Simulation summary

crystal, symmetry, method, remark, result
PmNdK2Te4, P2/m, r²SCAN+rVV10, 4f levels left out, energy above hull 0.0 meV/atom; density 4.97 g/cm³; formation energy with spin-orbit coupling -1.661 eV/atom
Y2SmLi3Se6, C2/m, DFT (r2SCAN), 4f levels left out, energy above hull 1 meV/atom; density 4.84 g/cm³